Crystal  Symmetry  Method  Result
MgTa2B6  P6/mmm  PET-OMat-S (machine-learned potential)  unit cell volume 82.66 Å³; number of atoms in the cell 9; volume per atom 9.185 Å³
CuAgCdSiSe2Te2  Ama2  r2SCAN  unit cell volume (Z = 4) 855.7 Å³; volume per atom 26.74 Å³
Y2AlInN4  Cmmm  r2SCAN  volume of the unit cell 207.9 Å³; number of formula units Z 2
SrSc4In5  P4/mmm, #123  r2SCAN  unit-cell volume (Z = 1) 242.4 Å³
CsCl-type RbBr  Pm-3m  r²SCAN+rVV10  cell volume V (2 atoms) 67.72 Å³
CaZn4Se5  P3m1, #156  HSE06  cell volume V 505.8 Å³; number of formula units Z 2; volume per atom 25.29 Å³
ordered Sn0.2Si0.8C  Cm, #8  LDA  volume of the conventional unit cell (20 atoms) 224.9 Å³
arsenopyrite-type FeSbS  -  PBEsol  volume of the conventional unit cell (12 atoms) 191.8 Å³; volume per atom 15.98 Å³
Pb7SiO16  Immm  r2SCAN  volume of the conventional unit cell 635.0 Å³; number of formula units Z 2; volume per atom 13.23 Å³
Ni2AuSn4  R-3m, #166  r2SCAN  unit cell volume (hexagonal axes) 413.8 Å³; number of formula units Z 3
cubic perovskite barium metatitanate  -  HISS  volume of the unit cell 62.23 Å³; number of atoms in the cell 5; volume per atom 12.45 Å³
BiScCl6  C2, #5  r²SCAN+rVV10  unit-cell volume 453.8 Å³; number of atoms in the cell 16
NaBiTe2  P3m1  LDA  unit cell volume (4 atoms) 151.3 Å³; volume per atom 37.83 Å³
Ac2NiPdIn  Amm2, #38  r2SCAN  cell volume 265.8 Å³; number of atoms in the cell 10
ZrVGe  I4/mmm, #139  r2SCAN  unit cell volume 205.6 Å³; number of formula units Z 4
Ca8CuZn2  C2/m, #12  r2SCAN  cell volume 691.7 Å³; number of formula units Z 2; volume per atom 31.44 Å³
rosiaite-type strontium metaantimonate  -  PBE  unit cell volume (9 atoms) 135.9 Å³
AgIrF6  R-3, #148  r²SCAN+rVV10  unit cell volume (hexagonal axes) 326.9 Å³; number of atoms in the cell 24
HfOS  P213  r²SCANh  unit-cell volume 182.8 Å³; number of atoms in the cell 12; volume per atom 15.23 Å³
C14H20Cl2N4O4  P-1, #2  r²SCAN+rVV10  cell volume V (44 atoms) 418.4 Å³; volume per atom 9.510 Å³
MgCoGe  P4/nmm, #129  r2SCAN  unit cell volume 90.92 Å³; number of formula units Z 2
Cd2Pt6Si  C2/m, #12  r2SCAN  unit cell volume (18 atoms) 303.8 Å³
In3BN3P  P3m1  r2SCAN  cell volume V 118.8 Å³; number of formula units Z 1; volume per atom 14.85 Å³
HfTi2B6  P6/mmm, #191  HSE12  unit cell volume (Z = 1) 80.08 Å³